First-principles data

* monoclinic UTiO5 in C2/c, No. 15: hybrid DFT (HSE06) calculated smallest direct band-gap energy Eg,dir 3.54 eV, calculated Eg^SOC 3.18 eV, calculated lowest direct bandgap including spin-orbit interaction 3.18 eV
* monoclinic KLiTlCl3 in P21/m, No. 11: hybrid DFT (HSE06) calculated electronic band gap 4.77 eV
* CuAu6Zn in P4/mmm: DFT (r2SCAN) formation energy -0.07 eV atom⁻¹
* trigonal ordered Ba0.5Sr0.5SeO4 in P-3m1, No. 164: DFT-PBEsol elastic tensor component C44 21.25 GPa, highest phonon frequency at q = 0 for the cell used in the calculation 894.1 cm^-1, Poisson's ratio νH in the Hill approximation 0.351, longitudinal sound velocity vl (polycrystalline) 4.222 km s⁻¹, aggregate shear-wave velocity VS 2.023 km s⁻¹, Debye temperature derived from elastic moduli 256.6 K
* O-Hf-Si glass (16.7 at.% Hf and 16.7 at.% Si, balance O), As_Hf, average over sites: hybrid DFT (HSE06) (remark: this method failed its lab check; a learned potential made the glass) Hubbard correlation energy U_eff of the center with charge 0 -0.96 eV
* AuAl3In2Se8 in P-4: GW (G0W0 from HSE06) calculated electronic band gap 1.66 eV
* monoclinic GaAl5P5As in Cm, No. 8: DFT-PBEsol calculated minimum vertical band gap 1.693 eV
* triclinic Bi2B8O15 in P-1, No. 2: DFT (r2SCAN) (remark: without LO-TO splitting) maximum zone-center phonon frequency (no LO-TO splitting) 1554 cm^-1
* orthorhombic MnAl in Pnma, No. 62: DFT (r2SCAN) DOS at the Fermi level 0.42 per eV per atom
* monolayer ZrS2/Ag(111): r2SCAN+rVV10 unrelaxed W_sep 0.850 J/m^2, interfacial separation d_int 2.50 Å, work function Φ of the contact 4.45 eV, change in E_vac after adding the 2D layer 0.758 eV
* triclinic Sc4ZrIn2 in P-1, No. 2: DFT (r2SCAN) N_3d(EF) of Sc in states/(eV·Sc atom) 0.72, N_4d(EF) of Zr in states/(eV·Zr atom) 0.85, N_5s(EF) of In in states/(eV·In atom) 0.015, N_5p(EF) of In in states/(eV·In atom) 0.24
* BaLa3In2 in Pm: DFT (r2SCAN) (remark: metallic, and in good metals electrons carry most of the heat) K/μ 1.95, longitudinal acoustic velocity 2.99 km s⁻¹, sound velocity vT (shear mode) 1.65 km s⁻¹, mean sound speed 1.84 km s⁻¹, θ_Debye 167 K, lower limit of lattice thermal conductivity 0.33 W/m-K
* orthorhombic Ba3Zn2In3 in Cmcm, No. 63: DFT (r2SCAN) N_5d(EF) of Ba in states/(eV·Ba atom) 0.70, N_3d(EF) of Zn in states/(eV·Zn atom) 0.012, N_5s(EF) of In in states/(eV·In atom) 0.029, N_5p(EF) of In in states/(eV·In atom) 0.88
* tetragonal Fe5Ga2Al in I4/mmm, No. 139: DFT (r2SCAN) average Bader volume of Fe 13.1 Å3, average Bader volume of Ga 13.7 Å3, average Bader volume of Al 7.7 Å3
* AlB2-type YB2: MVS DOS within ~0.4 eV of EF 0.272 states/eV per atom
* orthorhombic Ba5NbN5 in Pbcm, No. 57: DFT (r2SCAN) stiffness matrix element C11 108 GPa, stiffness matrix element C12 43.2 GPa, stiffness matrix element C13 51.4 GPa, stiffness matrix element C22 105 GPa, stiffness matrix element C23 49.4 GPa, stiffness matrix element C33 95.1 GPa